Simulation summary

## Li2CaNiF6 (R3)
r2SCAN+U results
energy above the convex hull: 56 meV per atom
D_calc: 3.38 g/cm³